Simulation summary

CaLa₂SnO₆ [R3̄] by r2SCAN => CV at 50 K 45 J/(mol K), CV at 100 K 99 J/(mol K), CV at 200 K 170 J/(mol K), CV at 298 K 204 J/(mol K), CV at 600 K 236 J/(mol K), CV at 1000 K 244 J/(mol K)
MgV2O6 [C2/m] by r2SCAN => CV at 50 K 21.6 J/(mol K), CV at 100 K 65.7 J/(mol K), CV at 200 K 127.8 J/(mol K), CV at 298 K 161.1 J/(mol K), CV at 600 K 201.6 J/(mol K), CV at 1000 K 215.1 J/(mol K) [experiment: heat capacity 39.47 cal/(mol K) (298 K)]
Ag₂CoCr₂S₆ [C2/m] by r2SCAN => CV at 50 K 58 J/(mol K), CV at 100 K 128 J/(mol K), CV at 200 K 213 J/(mol K), CV at 298 K 243 J/(mol K), CV at 600 K 266 J/(mol K), CV at 1000 K 272 J/(mol K)
NaInSi₂O₆ clinopyroxene by r2SCAN => CV at 50 K 22 J/(mol K), CV at 100 K 67 J/(mol K), CV at 200 K 131 J/(mol K), CV at 298 K 169 J/(mol K), CV at 600 K 219 J/(mol K), CV at 1000 K 237 J/(mol K)
Cs₂CaH₄ [I4/mmm] by r2SCAN => CV at 50 K 48.3 J/(mol K), CV at 100 K 67.2 J/(mol K), CV at 200 K 96.6 J/(mol K), CV at 298 K 120.4 J/(mol K), CV at 600 K 154.0 J/(mol K), CV at 1000 K 165.9 J/(mol K)
Mg₃BiSb [P2₁/m] by r2SCAN+rVV10 => CV at 50 K 44.0 J/(mol K), CV at 100 K 82.5 J/(mol K), CV at 200 K 110.5 J/(mol K), CV at 298 K 118.0 J/(mol K), CV at 600 K 123.0 J/(mol K), CV at 1000 K 124.0 J/(mol K)
trigonal selenium (Se) [P3₁21] by r2SCAN+rVV10 => CV at 50 K 11.0 J/(mol K), CV at 100 K 18.2 J/(mol K), CV at 200 K 22.8 J/(mol K), CV at 298 K 23.9 J/(mol K), CV at 600 K 24.7 J/(mol K), CV at 1000 K 24.8 J/(mol K) [experiment: heat capacity 25.363 J/(mol K) (α, 298.15 K, standard reference state)]
Tb2SnS5 [Pbam] by r2SCAN => CV at 50 K 48.0 J/(mol K), CV at 100 K 111.2 J/(mol K), CV at 200 K 166.4 J/(mol K), CV at 298 K 183.2 J/(mol K), CV at 600 K 195.2 J/(mol K), CV at 1000 K 198.4 J/(mol K)
CuInSiTe₄ [I4̄] by r2SCAN+rVV10 => CV at 50 K 77.7 J/(mol K), CV at 100 K 125.3 J/(mol K), CV at 200 K 156.8 J/(mol K), CV at 298 K 165.9 J/(mol K), CV at 600 K 172.2 J/(mol K), CV at 1000 K 173.6 J/(mol K)
silver tetrafluoroaurate (AgAuF4) [I4/mcm] by r2SCAN => CV at 50 K 46.2 J/(mol K), CV at 100 K 82.2 J/(mol K), CV at 200 K 115.8 J/(mol K), CV at 298 K 130.2 J/(mol K), CV at 600 K 144.0 J/(mol K), CV at 1000 K 147.6 J/(mol K)
triclinic copper(II) tungstate (CuWO4) by r2SCAN => CV at 50 K 17.4 J/(mol K), CV at 100 K 46.2 J/(mol K), CV at 200 K 87.6 J/(mol K), CV at 298 K 110.4 J/(mol K), CV at 600 K 136.8 J/(mol K), CV at 1000 K 144.6 J/(mol K)
1T-zirconium diselenide (ZrSe2) by r2SCAN+rVV10 => CV at 50 K 24.6 J/(mol K), CV at 100 K 51.3 J/(mol K), CV at 200 K 67.2 J/(mol K), CV at 298 K 71.4 J/(mol K), CV at 600 K 73.8 J/(mol K), CV at 1000 K 74.4 J/(mol K)
MnFe₃O₅ [Cmcm] by r2SCAN+U => CV at 50 K 21.6 J/(mol K), CV at 100 K 71.1 J/(mol K), CV at 200 K 145.8 J/(mol K), CV at 298 K 180.9 J/(mol K), CV at 600 K 211.5 J/(mol K), CV at 1000 K 219.6 J/(mol K)
strontium sulfate (SrSO4) [P2₁/c] by r2SCAN => CV at 50 K 23.4 J/(mol K), CV at 100 K 52.8 J/(mol K), CV at 200 K 81.6 J/(mol K), CV at 298 K 100.2 J/(mol K), CV at 600 K 129.0 J/(mol K), CV at 1000 K 141.0 J/(mol K) [experiment: SrSO4 (celestite, Pnma): heat capacity 100 J/(mol K)]
Li2Ni3AsO8 [R-3] by r2SCAN+U => CV at 50 K 14 J/(mol K), CV at 100 K 60 J/(mol K), CV at 200 K 172 J/(mol K), CV at 298 K 244 J/(mol K), CV at 600 K 316 J/(mol K), CV at 1000 K 337 J/(mol K)
Ca₂AuN [Cmcm] by r2SCAN => CV at 50 K 28.4 J/(mol K), CV at 100 K 54.8 J/(mol K), CV at 200 K 80.8 J/(mol K), CV at 298 K 90.0 J/(mol K), CV at 600 K 97.2 J/(mol K), CV at 1000 K 98.8 J/(mol K)
ScRh₃C [Pm3̄m] by r2SCAN => CV at 50 K 32.0 J/(mol K), CV at 100 K 70.0 J/(mol K), CV at 200 K 98.5 J/(mol K), CV at 298 K 110.0 J/(mol K), CV at 600 K 120.5 J/(mol K), CV at 1000 K 123.0 J/(mol K)
Ca₂SiSe₄ [Ama2] by r2SCAN+rVV10 => CV at 50 K 59.5 J/(mol K), CV at 100 K 112.0 J/(mol K), CV at 200 K 149.1 J/(mol K), CV at 298 K 161.7 J/(mol K), CV at 600 K 170.8 J/(mol K), CV at 1000 K 173.6 J/(mol K)
C4H6ClLiO6 [P-1] by r2SCAN+rVV10 => CV at 50 K 58 J/(mol K), CV at 100 K 94 J/(mol K), CV at 200 K 146 J/(mol K), CV at 298 K 194 J/(mol K), CV at 600 K 301 J/(mol K), CV at 1000 K 365 J/(mol K)
Cr5SnSe8 [Cm] by r2SCAN => CV at 50 K 106 J/(mol K), CV at 100 K 225 J/(mol K), CV at 200 K 308 J/(mol K), CV at 298 K 329 J/(mol K), CV at 600 K 344 J/(mol K), CV at 1000 K 347 J/(mol K)
normal spinel Mg2TiO4 [Fd-3m] by r2SCAN => CV at 50 K 5.6 J/(mol K), CV at 100 K 34.3 J/(mol K), CV at 200 K 93.1 J/(mol K), CV at 298 K 126.0 J/(mol K), CV at 600 K 159.6 J/(mol K), CV at 1000 K 168.7 J/(mol K) [experiment: heat capacity 30.75 cal/(mol K) (298 K)]
BaVAs₂O₈ [P2₁/c] by r2SCAN+U => CV at 50 K 49 J/(mol K), CV at 100 K 104 J/(mol K), CV at 200 K 176 J/(mol K), CV at 298 K 218 J/(mol K), CV at 600 K 270 J/(mol K), CV at 1000 K 288 J/(mol K)
LiZrSe2 [P-3m1] by r2SCAN => CV at 50 K 27.6 J/(mol K), CV at 100 K 62.4 J/(mol K), CV at 200 K 87.2 J/(mol K), CV at 298 K 93.6 J/(mol K), CV at 600 K 98.4 J/(mol K), CV at 1000 K 99.2 J/(mol K)
epsilon-Cu3Sn [Pmmn] by r2SCAN => CV at 50 K 37.6 J/(mol K), CV at 100 K 73.6 J/(mol K), CV at 200 K 92.0 J/(mol K), CV at 298 K 96.0 J/(mol K), CV at 600 K 98.8 J/(mol K), CV at 1000 K 99.6 J/(mol K) [experiment: heat capacity 101 J/(mol K) (orthorhombic Cu3Ti type)]